Computed values

| crystal | symmetry | theory | result |
|---|---|---|---|
| OsAlSrO5 | C2/c | r²SCAN | electron effective mass me* along the c direction 0.62 m0; me* (⊥ bc) 12 m0; me*[010] 33 m0 |
| RbSnVBr6 | P312 | r2SCAN+U+rVV10 | conduction-band effective mass parallel to the ab plane 33 m0 |
| La6TeO12 | R-3 | r²SCAN | conduction-band effective mass parallel to the ab plane 0.98 m0; electron effective mass me* along the c direction 2.3 m0 |
| Mo2SmCsO8 | P-3m1 | r²SCAN | conduction-band effective mass parallel to the ab plane 1.1 m0; electron effective mass me* along the c direction 4.9 m0 |
| C24H40N2O12 | P-1 | r2SCAN+rVV10 | effective electron mass at 6° to the a direction 21 m0; effective mass of electrons at an angle of 18° to the crystallographic b axis 39 m0 |
| Sr3OTe2 | C2/c | r2SCAN+rVV10 | electron effective mass m* along a direction tilted 21° from the reciprocal axis a* 0.56 m0; electron effective mass me* at 2° to [10−1] 0.84 m0; me*[010] 3.1 m0 |
| TlNa2SbCl6 | R3 | r2SCAN+rVV10 | conduction-band effective mass parallel to the ab plane 2.5 m0; electron effective mass me* along the c direction 2.7 m0 |
| ScCsGe2Br8 | P-3 | r2SCAN+rVV10 | conduction-band effective mass parallel to the ab plane 2.5 m0; electron effective mass me* along the c direction 20 m0 |